V₂Cr₂Al (space group R-3m, rhombohedral) | DFT (r2SCAN) | quadrupole coupling size (Cr): 2.13 MHz | highest NQR line (Cr): 1.07 MHz | field gradient Vzz (Al): 0.21 ×10²¹ V/m² | field gradient's asymmetry (Al): 0.00 | quadrupole coupling size (Al): 0.753 MHz | highest NQR line (Al): 0.226 MHz
YNiGe₂ (space group R-3m, rhombohedral) | DFT (r2SCAN) | resistivity times mean free path, ρλ (in the basal plane): 18.15 10⁻¹⁶ Ω m² | resistivity times mean free path, ρλ (along c): 16.63 10⁻¹⁶ Ω m²
CuFe2GeC2O4F12 (space group P-1), (001) surface | r2SCAN+rVV10 | surface energy: 0.08 J/m²
C₄H₆N₆O₃ (space group C2/c, monoclinic) | r2SCAN+rVV10 | elastic constant (C44): 10.5 GPa | elastic constant (C55): 6.7 GPa | elastic constant (C66): 20.0 GPa | elastic constant (C15): 0.5 GPa | elastic constant (C25): 4.2 GPa | elastic constant (C35): -2.8 GPa
BaGa₄O₇ (space group Pmn2₁, orthorhombic), substitutional Cl on the O site, 4b site (0.13, 0.72, 0.86) | hybrid DFT (HSE06) | transition level above valence band (+1/0): 4.55 eV | transition level below conduction band (+1/0): 0.03 eV
CuCl (space group F-43m), on the lattice of CuBr | DFT (r2SCAN) | shear modulus (Hill average): 13.33 GPa | Young's modulus (Hill average): 33.98 GPa | elastic constant C11: 35.34 GPa | elastic constant C12: 20.02 GPa | elastic constant C44: 19.31 GPa [observed: unstrained CuCl (F-43m): shear modulus = 8.9 GPa, Young's modulus = 24.8 GPa; unstrained CuCl (cubic, F-43m): C11 = 45.4 GPa (single crystal, 298 K); unstrained CuCl (sphalerite, F-43m): C12 = 36.3 GPa, C44 = 15.35 GPa]
MgNb₂O₄ (space group Pbcm, orthorhombic) | r2SCAN+SOC | undoped Seebeck coefficient with scattering by density of states (900 K): 764 μV/K
WCrMnAl (space group F-43m, cubic) | DFT (r2SCAN) | colour CIELAB (L*): 79 | colour CIELAB (a*): -2 | colour CIELAB (b*): -4 | colour CIELAB (C*): 4
amorphous (ZnO)₀.₅₇₁(Al₂O₃)₀.₂₂₁(Ga₂O₃)₀.₂₀₇ | r2SCAN+rVV10 (remark: a learned potential made the glass; this method failed its lab check; its conductivities tend to be low) | Allen-Feldman thermal conductivity (100 K): 0.434 W/(m K) | Allen-Feldman thermal conductivity (150 K): 0.584 W/(m K) | Allen-Feldman thermal conductivity (200 K): 0.687 W/(m K) | Allen-Feldman thermal conductivity (250 K): 0.760 W/(m K) | Allen-Feldman thermal conductivity (400 K): 0.878 W/(m K) | Allen-Feldman thermal conductivity (500 K): 0.915 W/(m K)
Ti₅MoCo₄ (space group P4/mmm, tetragonal) | DFT (r2SCAN) | log moment slope with log volume: 2.18 | hydrostatic bulk modulus: 162 GPa
NaSrCuF6 (space group P312) | DFT (r2SCAN) | electron mass (in the ab plane): 40 m_e
Na₂SrUS₄ (space group I-4m2, tetragonal) | DFT (r2SCAN) | energy above hull: 48 meV/atom | cohesive energy: 4.51 eV/atom | density: 4.23 g/cm³ | formation energy with spin-orbit coupling: -1.855 eV/atom
SrPd3In2 (space group P6/mmm) | DFT (r2SCAN) | nearest neighbours (Pd–In): 2.72 Å | nearest neighbours (Sr–In): 3.39 Å
B₆As (boron subarsenide) (space group R-3m, rhombohedral) | DFT (r2SCAN) | electrons per atom (filled shells, B 2p): 2.4 | band centre from the valence band top (filled shells, B 2p): -4.34 eV | electrons per atom (filled shells, As 4s): 1.3 | band centre from the valence band top (filled shells, As 4s): -11.11 eV | electrons per atom (filled shells, As 4p): 3.1 | band centre from the valence band top (filled shells, As 4p): -3.35 eV
TiTaFeCo (space group F-43m, cubic), neutral Ta on the Co site, cell size N_atoms = 32 | DFT (r2SCAN) (remark: doubtful) | net spin moment of the cell: 11.94 μB
P63/mmc PtSb(10-11) on P-4m2 InGaSb2(001) [zincblende (100)] | r2SCAN+rVV10 | shortest distance across: 2.57 Å | interface dipole: 0.93 eV
In₄PAs₃ (space group Cm, monoclinic), (010) facet, thickness t = 10.7 Å | DFT (r2SCAN) | surface ionization energy: 5.16 eV
AgCdInS₃ (space group Cm, monoclinic), substitutional Sn on the In site, defect formation energy minimized over growth conditions | r2SCAN+rVV10 with HSE06 band edges (remark: further charges may be stable) | formation energy with Fermi level in mid gap: 0.48 eV
Ti₄N₅ (space group I4/m, tetragonal) | DFT (r2SCAN) | electron phonon coupling lambda: 1.01 | three lowest branches share of lambda: 53 % | superconducting temperature: 13 K | superconducting temperature anisotropic: 16 K | superconducting temperature by McMillan's formula: 15 K | superconducting temperature by Allen and Dynes formula: 16 K
C₈H₆CdClN₃O₃S (space group P2₁, monoclinic) | r2SCAN+rVV10 | elastic constant (C44): 1.8 GPa | elastic constant (C55): 30.9 GPa | elastic constant (C66): 8.7 GPa | elastic constant (C15): 13.1 GPa | elastic constant (C25): 4.1 GPa | elastic constant (C35): 18.6 GPa
Mo₂S₃Te, sheet | DFT (r2SCAN) (remark: doubtful) | ionization potential: 6.15 eV
FeCo₅In₂N₂ (space group I4/mmm, tetragonal) | DFT (r2SCAN) | formation energy: -0.01 eV per atom
TiRhCu₂ (space group P4mm, tetragonal) | r2SCAN+rVV10 | shear modulus: 48 GPa | Young's modulus: 131 GPa
CrNi5Rh6 (space group Cmmm) | DFT (r2SCAN) | formation energy: -0.01 eV per atom